Calculated properties

Crystal  Symmetry  System  measured  Theory  Remark  Result
Ti2NbC  C2/m  -  -  HISS  -  DOS within ~0.2 eV of EF 0.658 states/eV per atom; ⟨vF⟩ 3.498 10⁵ m/s
LaAgO3  Ama2  -  -  PBEsol  -  ΔEf -1.9 eV atom⁻¹
UHg2  P6/mmm  -  density 15.29 g/cm³ (hexagonal)  r2SCAN  -  density ρ 14.8 g/cm^3
Au8Zn2Ga  C2/m  -  -  SOGGA11  -  DOS within ~0.4 eV of EF 0.281 states/eV per atom
Li5NBr2  Immm  p-type carriers  -  r²SCAN + SOC  The holes are so heavy that they may hop rather than move in bands, which the calculation assumes  thermoelectric power (TEP) at 900 K with doping of 1e+18 per cubic centimetre 891 uV/K; thermoelectric power (TEP) at 900 K with doping of 1e+19 per cubic centimetre 692 uV/K; thermoelectric power (TEP) at 900 K with doping of 1e+20 per cubic centimetre 494 uV/K; thermoelectric power (TEP) at 900 K with doping of 1e+21 per cubic centimetre 296 uV/K
CuGaS0.5Se1.5  I-42d  random alloy  undoped CuGaS0.5Se1.5 (alloy, I-42d): optical gap 1.67 eV (absorption)  HSE06  -  calculated band-gap energy (incl. SOC) 1.50 eV; calculated band gap bowing parameter 0.15 eV
LiMnAs  P4/nmm  transition: Néel  Néel temperature 374 K  HSE06 fit to orders, Monte Carlo  -  Néel temperature from HSE06 energy mapping 601 K
VClBr3  Pmn2_1  at 1 GPa  -  rev-vdW-DF2  -  cell volume per atom 29 Å³/atom
Tb(0001)/AlN(10-10), coincidence cell 3  -  -  -  r²SCAN+rVV10  -  minimum distance across the interface d_min 2.44 Å; potential step due to the interface dipole -0.0990 eV
SrZn2P2  P-3m1  -  -  SevenNet-0 (machine-learned potential)  -  cell volume per atom 21 Å³/atom
Ca2Pd3Al4Si  P-4m2  -  -  r2SCAN  -  average net Bader charge per Ca atom 1.40 e; average net Bader charge per Pd atom -2.39 e; average net Bader charge per Al atom 1.48 e; average net Bader charge per Si atom -1.54 e
LaGaTeO6  P-31c  -  -  r2SCAN  -  r²SCAN bandgap excluding SOC 4.17 eV
La2OSe2  P21/c  at 600 K  -  r2SCAN  -  intragrain lattice thermal conductivity along a for a grain size of 100 nm 0.95 W/(m K); intragranular κ_lat along the b axis (grain size 100 nm) 1.2 W/(m K); c-axis lattice thermal conductivity of a single 100 nm grain 1.1 W/(m K)
Cs4RbCuSb2  R-3m  neutral antimony vacancy, 32-atom supercell  -  r2SCAN  -  avg. 1NN radial relaxation around the defect (+ outward, − inward) -0.147 Å; largest displacement of a host atom 0.894 Å
MgPd2Pt4  C2/m  -  -  r2SCAN  -  average net Bader charge per Mg atom 1.64 e; average net Bader charge per Pd atom -0.24 e; average net Bader charge per Pt atom -0.29 e
KSi2N3  Cmc2_1  -  -  r2SCAN  -  phonon cutoff frequency 1284 cm-1; highest zone-center longitudinal optical phonon frequency 1284 cm-1; mean phonon frequency 522 cm-1; Debye characteristic temperature from the first moment of the phonon spectrum 1001 K; largest phonon DOS gap 170 cm-1; energy of zero-point lattice vibrations 97.1 meV/atom
Y3Ni3Al  Cmcm  -  -  r2SCAN  metallic, and in good metals electrons carry most of the heat  ratio of bulk to shear moduli (K/G) 3.92; vl 4.54 km/s; shear wave velocity 1.98 km/s; mean sound speed 2.24 km/s; Debye temperature 249 K; κph,min 0.66 W/(m K)
TlSn2Sb (001)  Pmmn  -  -  r²SCAN+rVV10  -  surface energy 0.5 J/m²
KNaNbF6  C2/c  -  -  r2SCAN  -  effective density of states at the valence band edge at 300 K 1e+21 cm⁻³; spacing between the uppermost valence band and the next one of like spin 0.00 eV
Cu2Ga2Te3Se  C2  -  -  r2SCAN  -  hole polaron coupling constant α 0.18; electron Fröhlich coupling constant 0.087
P63/mmc ZrNi3(0001) on Im-3m W(111), fit 2  -  -  -  r²SCAN+rVV10  -  ideal work of separation (W_sep) 4.58 J/m²; minimum distance across the interface d_min 2.38 Å; contact potential difference Φ(ZrNi3) − Φ(W) 0.443 eV
Na2SrMnBr8  P2/m  -  -  r²SCAN + SOC  -  Mn orbital moment for magnetization along the b axis 0.049 Bohr magnetons
Ti2VAuN  P4/mmm  -  -  r2SCAN  -  N(EF) including spin-orbit coupling 0.49 per eV per atom
Tl2CuAsO4  P2_1  -  -  r2SCAN  -  energy above the ground-state hull 29 meV/atom; cohesive energy 3.85 eV atom⁻¹; density ρ 7.18 g/cm^3; formation energy with SOC -1.025 eV atom⁻¹